First-principles data

Crystal	Symmetry	System	Theory	Remark	Formation energy E_f [eV]
In6 Pd5	C2/m	neutral indium vacancy (13-fold site), 33-atom cell, Pd-rich	r2SCAN+D3(BJ)-ATM	-	0.5
Ge1 Si1 Sn2	Pm	neutral tin vacancy (site 3 of 6), 24-atom cell, from the pure elements	HSE06	doubtful: it includes the strain energy of another functional's geometry	2.1